Computed values

With r²SCAN, we obtain for CsLi2O3H3 (Cmcm) a unit cell volume of 420.1 Å³ and a number of atoms in the cell of 36.

Calculations on Al3InP2As2 (Pmm2) with GFN1-xTB (tight binding) yield a unit cell volume of 181.3 Å³ and a number of atoms in the cell of 8.

With SG4, we obtain for SnCuAuPd (P-1) a unit cell volume (4 atoms) of 63.65 Å³.

Calculations on Sn4Rh5CoSc4 (Pm) with HSE yield a unit cell volume (14 atoms) of 247.9 Å³.